Computed values

| Crystal | Symmetry | Case | measured | Functional | Remark | Result |
|---|---|---|---|---|---|---|
| Ca8Sb5As | I-4, tetragonal | - | - | r2SCAN+rVV10 | - | ρ × λ (worst axis) 42.1 ×10⁻¹⁶ Ω m² |
| Be3CrMo2N6 | Cm, monoclinic | - | - | r2SCAN | - | formation energy -0.85 eV per atom |
| B13C2(0001) (R-3m)/SiSe2(100) (Ibam) | - | - | - | r2SCAN+rVV10 | - | minimum interfacial distance 2.00 Å |
| Rb2CuHgF6 | I4/mmm | - | - | r2SCAN | - | absolute local spin moment on Cu including SOC 0.75 μB; total m_s (with SOC) 1.00 μB per formula unit |
| Mg2Ge3O8 | C2/m, monoclinic | - | - | the RPA on the bulk modulus (on r2SCAN's orbitals) | - | bulk modulus K calculated within the RPA 164 GPa |
| Cs2SrPu2O7 | I4/mmm, tetragonal | - | - | r2SCAN shifted to the HSE06 gap | - | theoretical excess of the optical onset over the energy gap 0.33 eV; direct absorption edge (α = 10 μm⁻¹) 3.57 eV; direct contribution to the absorption coefficient at 589 nm 0.00 per μm; photovoltaic efficiency limit of a 0.5 μm film from direct optical transitions 5.9 % |
| SrMnN2 | P2_1/c, monoclinic | temperature: 300 K | - | r2SCAN | - | 50% thermal conductivity accumulation frequency 56 cm⁻¹; 90% thermal conductivity accumulation frequency 187 cm⁻¹ |
| KCoTiS3 | P2_1/m, monoclinic | - | - | r2SCAN | - | maximum integrated spin magnetization within an atomic sphere 1.74 μB |
| Mn4GeAs3 | Pmm2, orthorhombic | - | - | r2SCAN + spin-orbit coupling | - | orbital moment of Ge for c-axis magnetisation -0.002 μB; orbital contribution to the Ge magnetic moment with spins oriented along the a axis -0.002 μB |
| La(CN2)F | Cmcm, orthorhombic | C 1s core-level photoemission, reference: graphite, in space group 194 | - | r2SCAN | - | binding energy relative to the valence band maximum 285.26 eV; core-level shift 0.86 eV; initial-state CLS -0.27 eV; final-state screening contribution to the chemical shift 1.14 eV |
| Be2TeSe | I-42d, tetragonal | aluminum substitutional on beryllium, defect formation energy minimized over growth conditions | - | r2SCAN with HSE06 band edges | - | defect formation energy ΔH_D,q (q = +1, E_F = E_V) -0.88 eV; defect formation energy ΔH_D,q (q = -1, E_F = E_V) 4.67 eV |
| Sc8CoPt2 | C2/m, monoclinic | - | - | r2SCAN | - | C46 8.2 GPa |
| LaAg2TeO6 | P21/c | - | - | HSE06 | - | largest absolute integrated magnetization in any Ag atomic sphere 0.22 μB; largest absolute integrated magnetization in any O atomic sphere 0.18 μB |
| beta-AuSe | C2/m | - | - | r2SCAN+rVV10 | - | C11 38.1 GPa; C12 17.3 GPa; C13 27.9 GPa; C22 110 GPa; C23 31.1 GPa; C33 48.0 GPa |
| Ba2Nb2O7 | C2/m, monoclinic | - | - | HSE06 | - | theoretical lowest direct bandgap 5.83 eV |
| rock-salt InN | Fm-3m | - | InN (phase not stated): band gap = 0.7 eV (typical value) | HSE06 | doubtful | theoretical energy gap 1.02 eV |